Calculated properties

[r²SCAN] Ca5P8 (space group C2/m, #12): second-order elastic constant C11 = 109 GPa, second-order elastic constant C12 = 28.6 GPa, second-order elastic constant C13 = 30.1 GPa, second-order elastic constant C22 = 116 GPa, second-order elastic constant C23 = 28.4 GPa, second-order elastic constant C33 = 109 GPa